[r2SCAN+rVV10] Co6Cu (R-3m) (remark: another spin order may be lower): net magnetic moment = 10.76 μB/formula unit
[DFT (r2SCAN)] CaRhBN (P4/nmm): magnetic moment per formula unit = 0.00 μB
[r2SCAN+rVV10] HfIn (P4/mmm): total spin moment = 0.00 μB/formula unit
[r2SCAN+rVV10] gadolinium monoxide (P3m1) (remark: the magnetic order is undecided): total spin moment = 3.37 μB per formula unit
[hybrid DFT (HSE06)] Li2Mn3Te4 (I-42m): net magnetic moment = 5.00 μB per formula unit
[DFT (r2SCAN)] Y2AlGe2 (P4/mbm): magnetic moment per formula unit = 0.00 μB
[DFT (r2SCAN)] Sc2Ni2N3Cl3 (P-6m2) (remark: another spin order may be lower): net moment = 3.24 μB/formula unit
[r2SCAN+rVV10] rock-salt ScN (Fm-3m): net moment m per formula unit = 0.00 μ_B
[DFT (r2SCAN)] Ta2RuFe3 (P63/mmc) (remark: other calculations of this phase find no net moment): total magnetic moment = 7.07 μB per formula unit
[DFT (r2SCAN)] TiFe2Co4Si (R-3m): total spin moment per formula unit = 11.43 μB
[DFT (r2SCAN)] sulvanite (Cu3VS4): magnetic moment = 0.00 μB per formula unit
[r2SCANh] Hf2ZrN4 (C2/m): net magnetic moment = 0.00 μB per formula unit
[r2SCAN+U+rVV10] CuFeO(OH)2F (P1) (remark: the magnetic order is undecided): net moment = 4.0 μB/formula unit
[r2SCAN+U] MnReCl6 (P-31m): magnetic moment = 0.00 μB/formula unit
[r2SCAN+rVV10] KTlO (C2/m): net magnetic moment = 0.00 μB/formula unit
[HSE06+D3] AgAlP2S6 (P2/c): total magnetic moment = 0.00 μB per formula unit
[DFT (r2SCAN)] CaGa2 (P63/mmc): magnetic moment per formula unit = 0.00 μB
[DFT (r2SCAN)] Ba2Pt3Ag8Cd6 (R-3m): net magnetic moment = 0.00 μB/formula unit
[DFT (r2SCAN)] Ga3AsP2 (P63mc): net moment per formula unit = 0.00 μB
[hybrid DFT (HSE06)] La2Ti2O5Te2 (I4/mmm): magnetic moment per formula unit = 0.00 μB
[DFT-PBE] Rb2KRhF6 (Fm-3m): net moment = 0.00 μB/formula unit
[r2SCAN+rVV10] Sn2O4Se (Imm2): magnetic moment = 0.00 μB per formula unit
[DFT-PBEsol] FePt2Pd (Pmmm) (remark: another spin order may be lower): magnetic moment per formula unit = 3.71 μB
[DFT (r2SCAN)] TlCu(SO4)2 (P-3): net magnetic moment = 2.00 μB/formula unit
[r2SCAN+rVV10] C6H6Cl2CuN4 (P21): magnetic moment per formula unit = 0.00 μB
[r2SCAN+D3(BJ)] MnAt2 (C2/m): magnetic moment = 0.00 μB/formula unit
[DFT (r2SCAN)] CeGdRu6C2 (Fm-3m): total spin moment per formula unit = 7.0 μB
[DFT (r2SCAN)] KCuTe2 (P4/nmm): magnetic moment per formula unit = 0.00 μB
[r2SCAN+rVV10] Ag2MgSiSe4 (I-42m): net magnetic moment = 0.00 μB/formula unit
[DFT-PBEsol] Cu3Nb2O8 (P-1) (remark: not the ground state): net moment = 2.67 μB/formula unit
[DFT (r2SCAN)] Ca2(Se2O5)(SeO3) (P-1): net magnetic moment = 0.00 μB per formula unit
[DFT (r2SCAN)] NiFe2AsTe2 (P21/m): total magnetic moment = 0.00 μB/formula unit